| Formula | Space group | Functional | Rms displacement along one axis at 298 K (Cd) [Å] | Rms displacement along one axis at 298 K (Be) [Å] | Rms displacement along one axis at 298 K (Se) [Å] |
|---|---|---|---|---|---|
| tetragonal CdBeSe2 | I-42d | r²SCAN | 0.117 | 0.104 | 0.094 |